r2SCAN+rVV10 predicts that amorphous germanium-arsenic-tellurium-selenium (23 at.% Ge, 27 at.% As, 36 at.% Te and 14 at.% Se) (remark: a learned potential made the glass) has a density of 5.069 g/cc, a Young's modulus of 22.319 GPa, an average coordination number Z of 2.737, a mean nearest-neighbour bond distance of 2.560 Å and a ΔE_f of 0.029 eV per atom.